According to r2SCAN+SOC, holes in Sr2GeSe2S2 (space group Ama2) has a Seebeck coefficient at 900 K (doping 1e+18 per cm³) of 760 μV/K, a Seebeck coefficient at 900 K (doping 1e+19 per cm³) of 562 μV/K, a Seebeck coefficient at 900 K (doping 1e+20 per cm³) of 364 μV/K and a Seebeck coefficient at 900 K (doping 1e+21 per cm³) of 172 μV/K. According to rev-vdW-DF2, WMoS3Te (space group Cm) has a volume of 19.9 Å³ per atom. At the r2SCAN meta-GGA level, the 119Sn Mössbauer spectrum of Tb3CuSnSe7 (space group P63) shows an isomer shift against CaSnO3 or SnO2 (Sn) of 1.65 mm/s, a quadrupole splitting (Sn) of 0.17 mm/s, a field gradient Vzz (Sn) of -2.01 ×10²¹ V/m² and a field gradient's asymmetry (Sn) of 0.00. According to r2SCAN+rVV10, KGaTe2 (space group #140) has a bulk modulus of 23 GPa.